Within DFT (r2SCAN), La3Sr2BaN3O3 [#8] is found to have a mean separation ⟨d⟩ between barium and its 6 closest neighbors of 2.806 Å and a mean separation ⟨d⟩ between strontium and its 6 closest neighbors of 2.700 Å.
Pb2SrBaBr8 [#2] was studied in r²SCAN+rVV10, where its mean separation ⟨d⟩ between barium and its 6 closest neighbors equals 3.195 Å.